With r2SCAN+rVV10, we obtain for monolayer Sb2Te3 on AuIn2(111) an unrelaxed work of separation W_sep of 0.480 J/m², a vertical distance between the monolayer and the surface of 2.76 Å, a WF of the contact of 4.13 eV and an E_vac(with sheet) − E_vac(without sheet) of 0.144 eV.

With r²SCAN, we obtain for Ac(CN2)Cl [P21/m] an electron density-of-states effective mass of 3.2 m_0, an effective density of states for electrons at room temperature of 1.4e+20 per cm³, an energy separation to the next conduction band of 0.44 eV, a hole eff. mass of 1.4 m_0, a m_dh* of 2.5 m_0 and a N_v at room temperature of 1e+20 per cm³.

Calculations on As2BaSrZn [Cmc2_1] with r2SCAN+rVV10 shifted to the HSE06 gap yield a refractive index for 589 nm light polarised parallel to the a-axis of 3.70, a RI at 589 nm (along b) of 3.57 and a refractive index along the c axis at 589 nm of 3.55.

Calculations on PdSe6Ta2 [C2/m] with r2SCAN+rVV10 yield an elastic stiffness constant C44 of 16.7 GPa, an elastic stiffness constant C55 of 15.0 GPa, an elastic stiffness constant C66 of 9.9 GPa, an elastic stiffness constant C15 of 4.4 GPa, an elastic stiffness constant C25 of 1.8 GPa and an elastic stiffness constant C35 of 13.4 GPa.